First-principles data

When magnesium mercury selenide (MgHg3Se4) (P-43m) is calculated with r²SCAN+rVV10, the energy above hull is 37 meV/atom, the cohesive energy is 2.38 eV/atom, the density is 6.93 g/cm³ and the formation energy with spin-orbit coupling is -0.531 eV/atom.
We ran r²SCAN+U on Na2Pu2O7 (P21/m) and found that its energy above hull is 0.0 meV/atom and its density is 6.88 g/cm³.
We ran r²SCAN+rVV10 on cesium bromide (CsBr2) (I4/mmm) and found that its energy above hull is 30 meV/atom, its cohesive energy is 2.64 eV/atom and its density is 3.82 g/cm³.
When Mn2O4H (Pmc21) is calculated with r²SCAN+U, the energy above hull is 6 meV/atom and the density is 4.45 g/cm³.
When trititanium pentoxide (P1) is calculated with r²SCAN+U, the energy above hull is 0.0 meV/atom and the density is 3.92 g/cm³. Experimentally, Ti3O5 (monoclinic, C2/m) has a density of 4.24 g/cm³ (X-ray density).
When Cs2TiO8P2 (Pnma) is calculated with DFT (r2SCAN), the energy above hull is 8 meV/atom, the cohesive energy is 5.41 eV/atom and the density is 3.54 g/cm³.
When sodium palladium fluoride (Na6PdF8) (Fm-3m) is calculated with DFT (r2SCAN), the energy above hull is 19 meV/atom, the cohesive energy is 3.82 eV/atom and the density is 3.33 g/cm³.
We ran r²SCAN+rVV10 on rubidium tin oxide (Rb4SnO3) (Cc) and found that its energy above hull is 9 meV/atom, its cohesive energy is 3.38 eV/atom, its density is 4.24 g/cm³ and its formation energy with spin-orbit coupling is -1.465 eV/atom.
When BaSrFe4O8 (Imm2) is calculated with r²SCAN+U, the energy above hull is 0.0 meV/atom and the density is 4.56 g/cm³.
When C26H20MnN10O4S2 (P-1) is calculated with r²SCAN+rVV10, the energy above hull is 257 meV/atom, the cohesive energy is 5.12 eV/atom and the density is 1.63 g/cm³.
When gadolinium tungsten oxide (Gd2WO6) (P2/c) is calculated with DFT (r2SCAN), the energy above hull is 0.0 meV/atom, the cohesive energy is 6.92 eV/atom, the density is 8.51 g/cm³ and the formation energy with spin-orbit coupling is -3.241 eV/atom. Experiment gives Gd2WO6 (C2/c) a formation enthalpy of -2824 kJ/mol.
When C6H6BFO2 (P21/c) is calculated with r²SCAN+rVV10, the energy above hull is 225 meV/atom, the cohesive energy is 5.17 eV/atom and the density is 1.59 g/cm³.
We ran r²SCAN+rVV10 on C7H8FNO2S (P21/c) and found that its energy above hull is 271 meV/atom, its cohesive energy is 4.69 eV/atom and its density is 1.60 g/cm³.
When lanthanum manganese osmium oxide (La5MnOs3O16) (P-1) is calculated with r²SCAN+U, the energy above hull is 0.0 meV/atom, the density is 8.05 g/cm³ and the formation energy with spin-orbit coupling is -2.709 eV/atom.
When rubidium lead beryllium fluoride (Rb2PbBe2F8) (R-3m) is calculated with DFT (r2SCAN), the energy above hull is 0.0 meV/atom, the cohesive energy is 4.65 eV/atom, the density is 4.88 g/cm³ and the formation energy with spin-orbit coupling is -3.166 eV/atom.
When Sm2TmIn3Se6 (C2/m) is calculated with r²SCAN+rVV10 (remark: 4f levels left out), the energy above hull is 60 meV/atom and the density is 6.28 g/cm³.
When C32H16GeI2N8 (P-1) is calculated with r²SCAN+rVV10, the energy above hull is 220 meV/atom, the cohesive energy is 5.54 eV/atom, the density is 2.07 g/cm³ and the formation energy with spin-orbit coupling is 0.040 eV/atom.
We ran DFT (r2SCAN) on copper scandium neptunium oxide (CuSc2NpO8) (C2/m) and found that its energy above hull is 109 meV/atom, its cohesive energy is 5.90 eV/atom, its density is 5.87 g/cm³ and its formation energy with spin-orbit coupling is -2.681 eV/atom.
When MnRb2SiS4 (Fddd) is calculated with r²SCAN+rVV10, the energy above hull is 1 meV/atom, the cohesive energy is 4.05 eV/atom and the density is 2.88 g/cm³.
We ran DFT (r2SCAN) on IrPTe (Pbca) and found that its energy above hull is 36 meV/atom, its cohesive energy is 4.81 eV/atom, its density is 10.25 g/cm³ and its formation energy with spin-orbit coupling is -0.534 eV/atom.
We ran r²SCAN+rVV10 on cesium iron sulfide (Cs3FeS3) (Cmce) and found that its energy above hull is 0.0 meV/atom, its cohesive energy is 3.58 eV/atom and its density is 3.93 g/cm³.
When (NH4)2PO2NH2S (P-1) is calculated with r²SCAN+rVV10, the energy above hull is 0.0 meV/atom, the cohesive energy is 3.70 eV/atom and the density is 1.54 g/cm³.
We ran r²SCAN+U on KNpAs2O8 (C2/m) and found that its energy above hull is 17 meV/atom and its density is 4.46 g/cm³.
When cesium barium plutonium chloride (CsBaPuCl6) (P-31c) is calculated with r²SCAN+rVV10, the energy above hull is 92 meV/atom, the cohesive energy is 4.19 eV/atom, the density is 3.50 g/cm³ and the formation energy with spin-orbit coupling is -2.561 eV/atom.